DFT results

formula	space group	functional	result
L12 Pt3Ag	Pm-3m	DFT-PBEsol	unit cell volume (4 atoms) 61.07 Å³; volume per atom 15.27 Å³
Ag5Au2	C2/m	DFT-r2SCAN	volume of the conventional unit cell (Z = 2) 243.3 Å³